Computed values

Task: estimate the PBEsol+DMFT result for CuAg2Co3 [C2/m, monoclinic].
Answer: γ 134.10 mJ/(mol K²)

Q: What does PBEsol+DMFT give for TiSnS3Se [Pm]?
A: The γ is 1.692 mJ/(mol K²).

Task: estimate the r²SCAN result for RuScSrO6 [P312, trigonal].
Answer: Cv (T = 50 K) 36.9 J/(mol K), Cv (T = 100 K) 80.1 J/(mol K), Cv (T = 200 K) 142.2 J/(mol K), Cv (T = 298 K) 175.5 J/(mol K), Cv (T = 600 K) 209.7 J/(mol K) and Cv (T = 1000 K) 218.7 J/(mol K)

Task: estimate the r²SCAN result for Al10Fe2Th [Cmcm, orthorhombic].
Answer: energy above the hull (EAH) 0.0 meV atom⁻¹, cohesive energy 4.23 eV/atom, density of states at the Fermi energy 0.21 per eV per atom, γ_bare 6.4 mJ/(mol K²), density ρ 4.99 g/cc and energy of formation including the spin-orbit interaction -0.294 eV/atom

Q: What does PBEsol+DMFT give for the (010) surface of LaRh2Zn5 [Immm] (7.5 Å film)?
A: The γ is 8.920 mJ/(mol K²).

Task: estimate the a learned potential, harmonic, on a structure that the potential relaxed and DFT didn't result for SnCdAg2SeS3 [Cm, monoclinic].
Answer: upper-to-lower edge frequency ratio of the lowest phonon band gap (machine-learning potential, 1 if no gap) 1.13, zero-point energy from a machine-learned potential 30.5 meV atom⁻¹ and harmonic lattice entropy at 298 K from ML force field phonons 315.2 J/(mol K)

Q: What does r²SCAN give for SrCuO4 [P-1, triclinic]?
A: The Cv (T = 50 K) is 22.8 J/(mol K), the Cv (T = 100 K) is 56.4 J/(mol K), the Cv (T = 200 K) is 96.6 J/(mol K), the Cv (T = 298 K) is 116.4 J/(mol K), the Cv (T = 600 K) is 138.0 J/(mol K) and the Cv (T = 1000 K) is 145.2 J/(mol K).

Q: What does r2SCAN+U give for CrNa2H2F8 [C2/m, monoclinic]?
A: The phonon entropy Sph(50 K) is 22 J/(mol K), the phonon entropy Sph(100 K) is 81 J/(mol K), the phonon entropy Sph(200 K) is 196 J/(mol K), the phonon entropy Sph(298 K) is 285 J/(mol K), the phonon entropy Sph(600 K) is 472 J/(mol K) and the phonon entropy Sph(1000 K) is 623 J/(mol K).

Q: What does r²SCAN give for Sr2LaPd4Sn3 [P-4m2]?
A: The energy above the hull (EAH) is 55 meV atom⁻¹, the cohesive energy is 4.16 eV/atom, the density of states at the Fermi energy is 0.49 per eV per atom, the γ_bare is 11.5 mJ/(mol K²), the density ρ is 7.31 g/cc and the energy of formation including the spin-orbit interaction is -0.786 eV/atom.

Q: What does r²SCAN give for Sn7Fe2Ca6 [C2/m, monoclinic]?
A: The energy above the hull (EAH) is 98 meV atom⁻¹, the cohesive energy is 3.49 eV/atom, the density of states at the Fermi energy is 0.31 per eV per atom, the γ_bare is 10.8 mJ/(mol K²), the density ρ is 4.83 g/cc and the energy of formation including the spin-orbit interaction is -0.513 eV/atom.

Task: estimate the r2SCAN, harmonic, at constant volume result for ZrRhSb [F-43m].
Answer: CV(298 K) from r2SCAN harmonic phonons 70.8 J/(mol K)

Task: estimate the PBEsol+DMFT result for Ta2Nb [P4/nmm].
Answer: γ 9.648 mJ/(mol K²)

In the lab, CuI (F-43m) at ambient pressure shows a linear thermal expansion coefficient of 19.2 10⁻⁶/K, a heat capacity of 54.1 J/(mol K) (298 K) and a standard entropy of 96.7 J/(mol K) (298 K).
Q: What does LDA give for gamma-CuI (pressurized to 0.5 GPa)?
A: The direction-averaged CLTE at 300 K is 10.66 ppm/K, the macroscopic Grüneisen parameter at 300 K is 1.181, the heat capacity Cp at 300 K is 48.88 J/(mol K) and the absolute entropy at 298.15 K is 85.60 J/(mol K).

Q: What does r2SCAN+rVV10 give for Bi4Eu3S9 [Pnma, orthorhombic]?
A: The energy above the hull (EAH) is 39 meV atom⁻¹, the cohesive energy is 4.02 eV/atom, the density of states at the Fermi energy is 0.61 per eV per atom, the γ_bare is 23.2 mJ/(mol K²), the density ρ is 6.53 g/cc and the energy of formation including the spin-orbit interaction is -1.146 eV/atom.

Task: estimate the r²SCAN result for ScPd7Sb2 [I4/mmm].
Answer: energy above the hull (EAH) 33 meV atom⁻¹, cohesive energy 4.39 eV/atom, density of states at the Fermi energy 0.28 per eV per atom, γ_bare 6.7 mJ/(mol K²), density ρ 9.64 g/cc and energy of formation including the spin-orbit interaction -0.598 eV/atom

Q: What does r²SCAN give for Au3BiSb [P-1]?
A: The energy above the hull (EAH) is 99 meV atom⁻¹, the cohesive energy is 2.94 eV/atom, the density of states at the Fermi energy is 0.37 per eV per atom, the γ_bare is 4.40 mJ/(mol K²), the density ρ is 13.53 g/cc and the energy of formation including the spin-orbit interaction is 0.108 eV/atom.